Simulation summary

crystal & symmetry & functional & result \\
\hline
CuPdYLa & F4̄3m, #216 & DFT-r2SCAN & E_hull 82 meV/atom; cohesive energy (E_coh) 4.48 eV/atom; density of states at the Fermi level 0.75 per eV per atom; bare linear specific-heat coefficient γb 7.04 mJ/(mol K²); density ρ 7.20 g/cc \\
NiInSe2 & Cc & DFT-r2SCAN & E_hull 80 meV/atom; cohesive energy (E_coh) 3.47 eV/atom; density of states at the Fermi level 0.16 per eV per atom; bare linear specific-heat coefficient γb 1.56 mJ/(mol K²); density ρ 5.73 g/cc \\
AuIrTe4 & P2/m & r²SCAN+rVV10 & E_hull 0.0 meV/atom; cohesive energy (E_coh) 3.81 eV/atom; density of states at the Fermi level 0.14 per eV per atom; bare linear specific-heat coefficient γb 2.04 mJ/(mol K²); density ρ 9.38 g/cc; ΔHf (incl. SOC) -0.231 eV/atom \\
Ta2Fe & P-3m1 & DFT-r2SCAN & E_hull 144 meV/atom; cohesive energy (E_coh) 6.78 eV/atom; density of states at the Fermi level 0.84 per eV per atom; bare linear specific-heat coefficient γb 5.97 mJ/(mol K²); density ρ 14.76 g/cc; ΔHf (incl. SOC) 0.070 eV/atom \\
V₃Zr₃N & Fd3̄m, #227 & DFT-r2SCAN & E_hull 16 meV/atom; cohesive energy (E_coh) 5.70 eV/atom; density of states at the Fermi level 0.81 per eV per atom; bare linear specific-heat coefficient γb 13.30 mJ/(mol K²); density ρ 6.48 g/cc \\
Al₄Fe & C2/c, #15 & DFT-r2SCAN & E_hull 104 meV/atom; cohesive energy (E_coh) 3.89 eV/atom; density of states at the Fermi level 0.33 per eV per atom; bare linear specific-heat coefficient γb 3.85 mJ/(mol K²); density ρ 3.20 g/cc \\
Al₃Ga₄ & C2/m, #12 & DFT-r2SCAN & E_hull 117 meV/atom; cohesive energy (E_coh) 3.04 eV/atom; density of states at the Fermi level 0.34 per eV per atom; bare linear specific-heat coefficient γb 5.67 mJ/(mol K²); density ρ 4.88 g/cc \\
Pr6Fe13Ag & I4/mcm & DFT-r2SCAN & E_hull 37 meV/atom; density of states at the Fermi level 0.84 per eV per atom; bare linear specific-heat coefficient γb 39.6 mJ/(mol K²); density ρ 7.25 g/cc; total mag. moment w/o 4f contribution 0.00 μB per formula unit \\